DFT results

With MACE-MPA-0 (machine-learned potential), we obtain for Hg (#139) (remark: doubtful: it relaxed to a cell whose proportions differ from the given one's by over 8%) a unit cell volume of 59.61 Å³ and a number of atoms in the cell of 2. With DFT (r2SCAN), we obtain for Ti3VC2N2 (#99) a volume of the unit cell of 76.11 Å³, a number of formula units Z of 1 and a volume per atom of 9.514 Å³. Calculations on Cd4ZnHgSe6 (#1) with DFT-PBEsol yield a unit cell volume of 327.5 Å³, a number of formula units Z of 1 and a volume per atom of 27.29 Å³. With DFT (r2SCAN), we obtain for Hf2N (Pnnm) a unit cell volume of 91.92 Å³ and a number of atoms in the cell of 6. Calculations on TiNbVBi (I4/mmm) with r2SCAN+SOC yield a unit cell volume (Z = 4) of 290.2 Å³. With hybrid DFT (HSE06), we obtain for Sr2ScNbO6 (#148) a unit cell volume (hexagonal axes) of 390.9 Å³ and a number of formula units Z of 3. Calculations on Hf2FeCo3Ni3 (#1) with MACE-MPA-0 (machine-learned potential) yield a unit cell volume of 117.4 Å³, a number of atoms in the cell of 9 and a volume per atom of 13.05 Å³. Calculations on PdIn3 (#71) with DFT-PBEsol yield a cell volume V (8 atoms) of 177.6 Å³ and a volume per atom of 22.20 Å³.